Calculations on ZnBeSe2 (I-42d, tetragonal) with DFT-r2SCAN yield a ρ_calc of 4.88 g/cm^3, an E_compound − E_competing phases of 10 meV/atom and an E_coh of 3.47 eV atom⁻¹.
Calculations on SnMn2S6 (P-3m1, trigonal) with DFT-HSE06 yield a magnetic moment of 0.67 μB/atom.
Calculations on Pd5TlGe (P4/mmm, tetragonal) with DFT-r2SCAN yield a bulk modulus of 152 GPa.
Calculations on C2H6N8O5 (P-1, triclinic) with r2SCAN+rVV10 yield an elastic stiffness constant C44 of 4.8 GPa, an elastic stiffness constant C55 of 7.4 GPa, an elastic stiffness constant C66 of 12.3 GPa, an elastic stiffness constant C14 of -1.0 GPa, an elastic stiffness constant C15 of -0.6 GPa and an elastic stiffness constant C16 of 4.4 GPa.
With r2SCAN+rVV10, we obtain for BaAg2SiTe3Se (Cm, monoclinic) a calculated direct band gap with SOC of 0.55 eV.
Calculations on orthorhombic ScSi(010)/orthorhombic PtSi(101) with r2SCAN+rVV10 yield an interfacial work of separation of 3.11 J/m2, a shortest interatomic distance across the interface of 2.41 angstrom and a contact potential difference Φ(ScSi) − Φ(PtSi) of -2.44 eV.
Calculations on HgZn4SSe4 (I-4m2, tetragonal) with DFT-r2SCAN yield a volume of 23.3 Å³ per atom.
Calculations on BaAsF (Cmcm) with DFT-PBEsol (remark: doubtful) yield a N(E) within ~0.2 eV of EF of 0.159 states/eV per atom.
With r2SCAN+D3(BJ), we obtain for Te2Se (R3m, rhombohedral) (-3% equibiaxial strain in (0001), other strain components zero) a strain energy of 16.96 meV/atom and an average of the two in-plane principal stresses (tension taken as positive) of -3.089 GPa.
Calculations on Pr3MnBi5 (P63/mcm) with r2SCAN+rVV10 yield a Mn spin moment magnitude (with SOC, without 4f moments) of 4.21 μB and a total spin moment without the 4f contribution (with SOC) of 4.09 μB per formula unit.
With r2SCAN+rVV10, we obtain for ordered MoSe0.5S1.5 (P3m1, trigonal) an orientation-averaged linear expansion coefficient α(300 K) of 7.5 ppm/°C, a mean αL (300–1000 K) of 8.1 ppm/°C, an αL (full QHA, 300 K) of 7.9 ppm/°C, a thermodynamic Gruneisen parameter (300 K) of 0.46, a thermal pressure coefficient γV at 300 K of 0.88 MPa/K and a zero-point volume expansion of 0.38 % of volume.
Calculations on MgYNO (Pmc21, orthorhombic) with SCAN (remark: doubtful: it includes the strain energy of another functional's geometry) yield an E_form of -2.38 eV atom⁻¹.